Task: estimate the r2SCAN+U+rVV10 result for tetragonal CuSr₂O₂I₂ (I4/mmm).
Answer: distance to the convex hull 0.0 meV per atom, ρ 5.43 g/cm3 and formation energy E_f calculated with spin–orbit coupling (SOC) -2.014 eV atom⁻¹

Task: estimate the r²SCAN result for orthorhombic Ga₂SiO₅ (Pnma).
Answer: ρ 4.57 g/cm3, formation energy with respect to competing phases 18 meV per atom and cohesive energy of the solid 5.49 eV atom⁻¹

Q: What does r2SCAN with spin–orbit coupling give for free carriers (electrons) in tetragonal SnSr₄S₅ (I4)?
A: The absolute Seebeck coefficient S(T = 600 K) at doping level N = 1e+18 cm⁻³ is -609 μV K⁻¹, the absolute Seebeck coefficient S(T = 600 K) at doping level N = 1e+19 cm⁻³ is -412 μV K⁻¹, the absolute Seebeck coefficient S(T = 600 K) at doping level N = 1e+20 cm⁻³ is -227 μV K⁻¹ and the absolute Seebeck coefficient S(T = 600 K) at doping level N = 1e+21 cm⁻³ is -102 μV K⁻¹.

Task: estimate the r²SCAN result for orthorhombic Ni₂MgSc₆ (Immm).
Answer: formation energy per atom -0.21 eV atom⁻¹